Calculated properties

DD-RSH-CAM run on B1 Bi3 O9 Te1 (P63, hexagonal), tellurium-on-bismuth antisite (TeBi) finished: transition level ε(+1/-3) measured from the VBM = 3.58 eV, transition level ε(+1/-3) measured down from the CBM = 1.27 eV
r2SCAN+SOC run on spinel CdAl2S4 (Fd-3m), holes finished: maximum power factor per unit relaxation time (PF/τ) at room temperature = 37 ×10¹⁰ W/(m K² s), maximum power factor per unit relaxation time (PF/τ) at 600 K = 66 ×10¹⁰ W/(m K² s), maximum power factor per unit relaxation time (PF/τ) at 900 K = 82 ×10¹⁰ W/(m K² s)
r2SCAN+U run on Li4 Ni3 O16 Sb2 V3 (Cm, monoclinic) (remark: the magnetic order is undecided) finished: largest local moment = 1.66 Bohr magnetons, μ_0M_s = 0.04 T, energy gain of the FM state over the most stable alternative spin configuration = 0.0 meV per magnetic atom
DFT (r2SCAN) run on zinc-blende aluminium phosphide (F-43m, cubic) finished: specific heat (300 K) = 0.709 J g⁻¹ K⁻¹
DFT (LDA) run on FeB-type hafnium monosilicide, at a pressure of 7.5 GPa finished: density of states within about 0.2 eV of the Fermi energy = 0.224 states/eV per atom
DFT (r2SCAN) run on Au1 Cs2 F6 Pb1 (Fm-3m, cubic) finished: density of states within about 0.2 eV of the Fermi energy = 0.171 states/eV per atom
DFT (r2SCAN) run on Mn6 Ni1 Pt1 (P4/mmm, tetragonal) finished: mean net atomic charge of Mn from Bader analysis = 0.39 e, mean net atomic charge of Ni from Bader analysis = -0.76 e, mean net atomic charge of Pt from Bader analysis = -1.59 e
r2SCAN with HSE06 band edges run on MgHgZn2S4 (I-42m), Li on Hg's site, in the growth that favours it most (remark: further charges may be stable) finished: defect formation energy with E_F halfway between the VBM and CBM = 0.13 eV